Simulation summary

an optimally tuned hybrid (PBE-based, with a spin-orbit correction) gives AgGaO5ScY (P31m, No. 157) a calculated E_g^dir − E_g (optimally tuned hybrid) of 0.00 eV.

r²SCAN+SOC predicts that the Cr-Cu compound CrCu7 (Fm-3m, No. 225) has a Cr orbital moment for magnetization along the a axis of -0.015 μ_B.

GGA-PBEsol gives sodium lanthanum arsenide (Na3LaAs2) (P-3m1, No. 164) a lowest zone-center optical phonon frequency (negative if imaginary) of 83.92 cm-1, an energy at which optical absorption first reaches 10 per micrometre of 1.600 eV, a reflectivity at 589 nm of 49.33 %, a refractive index at 589 nm of 3.715, an optical extinction coefficient at a wavelength of 589 nm of 2.664 and a refractive index at 193 nm of 0.852.

GGA-PBEsol predicts that the Ca-Co compound Ca8Co (Fm-3m, No. 225) (+1.5% uniaxial strain parallel to [110]) (remark: doubtful) has a density of states N(E) averaged over approximately E_F ± 0.2 eV of 0.788 states/eV per atom.